crystal	space group	case	theory	remark	result
alpha-PbO2-type germanium dioxide	-	Sb_Ge defect	r2SCAN with HSE06 band edges	further charges may be stable	transition level ε(+1/0) measured from the VBM 3.96 eV; transition level ε(+1/0) measured down from the CBM 0.02 eV
SrGd₂O₄	Pnma	-	DFT (r2SCAN)	-	Sr rms displacement from equilibrium along a, ⟨u_a²⟩^(1/2), at 298 K 0.086 Å; u_rms(Sr) along b at 298 K 0.083 Å; 298 K rms displacement ⟨u_c²⟩^(1/2) of strontium atoms 0.083 Å; Gd rms displacement from equilibrium along a, ⟨u_a²⟩^(1/2), at 298 K 0.072 Å; u_rms(Gd) along b at 298 K 0.062 Å; 298 K rms displacement ⟨u_c²⟩^(1/2) of gadolinium atoms 0.068 Å